First-principles data

Ba3Si2N2 in P2_1/m, monoclinic; r2SCAN+rVV10; states at the Fermi level per eV per atom of its element (Ba 5d): 0.21; states at the Fermi level per eV per atom of its element (Si 3p): 0.26; states at the Fermi level per eV per atom of its element (N 2p): 0.099
Ta2Se9 in P-1; r2SCAN+rVV10; gap slope with pressure: -113 meV/GPa; calculated gap slope with log volume: 2.09 eV; calculated least direct gap slope with log volume: 2.03 eV; hydrostatic bulk modulus: 18.4 GPa
MgZn2F6 in P4_2/mnm, tetragonal, (100) face, terminated by 3 F, with MgZn2 beneath; r2SCAN; filled surface states above valence top: 0.29 eV; tensile surface stress averaged over directions: 0.8 N/m
BaLaAgTe3 in P21/m; r2SCAN+rVV10; formation energy: -1.54 eV/atom
P2S7 in P2_1/c, monoclinic, substitutional F on the S site, crystallographic site 4e, x/a = 0.45, y/b = 0.1, z/c = 0.62; HSE06; transition level above valence band (+1/-1): 1.76 eV; transition level below conduction band (+1/-1): 1.21 eV
BaPtAl in P4/nmm; r2SCAN+rVV10; calculated band gap with spin-orbit coupling: 0.00 eV
P63mc AlN(11-20) on Fm-3m Pt(111); r2SCAN+rVV10 (remark: an idealized interface; this method failed its lab check); inverse interface capacitance with relaxed ions: -0.3 m²/F; added equivalent oxide thickness with relaxed ions: -0.1 Å
P4/mmm FeNi(101) on a P6/mmm CoSn(0001) substrate; r2SCAN+rVV10; shortest distance across: 2.44 Å
Rb2LaNpTe4 in P2/m; r2SCAN+rVV10; largest spin moment within a sphere: 3.86 μB
FeGa2Te4 in P-42m, tetragonal, under uniaxial strain of -1.2% in the [001] direction; HISS (remark: not the ground state); magnetic moment: 0.57 μB/atom
Mn2PdPt5 in Pbam, orthorhombic; r2SCAN; field gradient Vzz (Mn): -0.18 ×10²¹ V/m²; field gradient's asymmetry (Mn): 0.76; quadrupole coupling size (Mn): 1.44 MHz; highest NQR line (Mn): 0.396 MHz; field gradient's asymmetry (Pd): 0.48
PdSO4 in C2/c, monoclinic, excess electron self-trapped as a small polaron; r2SCAN; trapping energy: 0.50 eV; level below conduction band: 1.09 eV; distortion energy: 0.59 eV; hopping barrier: 0.18 eV